Formula  Symmetry  Theory  Result
hexagonal ZrNbB4  #191  r²SCAN  zz component of the Zr electric-field-gradient tensor in its principal axis system 4.80 ×10²¹ V/m²; EFG asymmetry parameter η at the Zr site 0.00; modulus of the zirconium nuclear quadrupole coupling e²Qq/h 20.4 MHz; maximum zirconium nuclear quadrupole resonance (NQR) frequency 6.13 MHz; zz component of the Nb electric-field-gradient tensor in its principal axis system 2.48 ×10²¹ V/m²; EFG asymmetry parameter η at the Nb site 0.00
orthorhombic C6H7ClO4S  #19  r2SCAN+rVV10  zz component of the S electric-field-gradient tensor in its principal axis system 6.65 ×10²¹ V/m²; EFG asymmetry parameter η at the S site 0.94; modulus of the sulfur nuclear quadrupole coupling e²Qq/h 11.2 MHz; maximum sulfur nuclear quadrupole resonance (NQR) frequency 6.34 MHz; zz component of the Cl electric-field-gradient tensor in its principal axis system 34.9 ×10²¹ V/m²; EFG asymmetry parameter η at the Cl site 0.10
La2NiIr4P3  P-4m2  r²SCAN  zz component of the La electric-field-gradient tensor in its principal axis system -2.16 ×10²¹ V/m²; modulus of the lanthanum nuclear quadrupole coupling e²Qq/h 10.8 MHz; maximum lanthanum nuclear quadrupole resonance (NQR) frequency 2.31 MHz; zz component of the Ni electric-field-gradient tensor in its principal axis system -1.21 ×10²¹ V/m²; EFG asymmetry parameter η at the Ni site 0.00
rhombohedral Ba12Au6N  #148  r²SCAN  zz component of the N electric-field-gradient tensor in its principal axis system -0.10 ×10²¹ V/m²; EFG asymmetry parameter η at the N site 0.00; modulus of the nitrogen nuclear quadrupole coupling e²Qq/h 0.050 MHz; maximum nitrogen nuclear quadrupole resonance (NQR) frequency 0.037 MHz
K2Pt(CN)6  P-31m  r²SCAN  zz component of the K electric-field-gradient tensor in its principal axis system 0.84 ×10²¹ V/m²; EFG asymmetry parameter η at the K site 0.00; modulus of the potassium nuclear quadrupole coupling e²Qq/h 1.23 MHz; maximum potassium nuclear quadrupole resonance (NQR) frequency 0.615 MHz; zz component of the C electric-field-gradient tensor in its principal axis system -4.36 ×10²¹ V/m²; EFG asymmetry parameter η at the C site 0.07
tetragonal BaZrSe2S  #123  r2SCAN+rVV10  zz component of the Ba electric-field-gradient tensor in its principal axis system -0.48 ×10²¹ V/m²; EFG asymmetry parameter η at the Ba site 0.00; modulus of the barium nuclear quadrupole coupling e²Qq/h 2.72 MHz; maximum barium nuclear quadrupole resonance (NQR) frequency 1.36 MHz; zz component of the Zr electric-field-gradient tensor in its principal axis system -5.92 ×10²¹ V/m²; EFG asymmetry parameter η at the Zr site 0.00
Ag2VO2(PO4)  C2/m  r²SCAN  zz component of the P electric-field-gradient tensor in its principal axis system -1.14 ×10²¹ V/m²; EFG asymmetry parameter η at the P site 0.64
FeIr2  I4/mmm  r²SCAN  zz component of the Fe electric-field-gradient tensor in its principal axis system -2.02 ×10²¹ V/m²; EFG asymmetry parameter η at the Fe site 0.90
tetragonal SmScSi  #139  r²SCAN  zz component of the Sc electric-field-gradient tensor in its principal axis system 1.65 ×10²¹ V/m²; EFG asymmetry parameter η at the Sc site 0.97; modulus of the scandium nuclear quadrupole coupling e²Qq/h 8.79 MHz; maximum scandium nuclear quadrupole resonance (NQR) frequency 1.69 MHz; zz component of the Si electric-field-gradient tensor in its principal axis system -0.35 ×10²¹ V/m²; EFG asymmetry parameter η at the Si site 0.00
triclinic CsLiFe2Cl6  #1  r2SCAN+U+rVV10  zz component of the Cs electric-field-gradient tensor in its principal axis system -3.45 ×10²¹ V/m²; EFG asymmetry parameter η at the Cs site 0.82; modulus of the cesium nuclear quadrupole coupling e²Qq/h 0.286 MHz; maximum cesium nuclear quadrupole resonance (NQR) frequency 0.057 MHz; zz component of the Li electric-field-gradient tensor in its principal axis system -0.036 ×10²¹ V/m²; EFG asymmetry parameter η at the Li site 0.18
monoclinic NaYGe2O6  #15  r²SCAN  zz component of the Ge electric-field-gradient tensor in its principal axis system -8.38 ×10²¹ V/m²; EFG asymmetry parameter η at the Ge site 0.20; modulus of the germanium nuclear quadrupole coupling e²Qq/h 39.7 MHz; maximum germanium nuclear quadrupole resonance (NQR) frequency 6.60 MHz
KCmSiSe4  P21  r2SCAN+rVV10  zz component of the K electric-field-gradient tensor in its principal axis system 0.86 ×10²¹ V/m²; EFG asymmetry parameter η at the K site 0.37; modulus of the potassium nuclear quadrupole coupling e²Qq/h 1.26 MHz; maximum potassium nuclear quadrupole resonance (NQR) frequency 0.643 MHz; zz component of the Si electric-field-gradient tensor in its principal axis system -0.85 ×10²¹ V/m²; EFG asymmetry parameter η at the Si site 0.54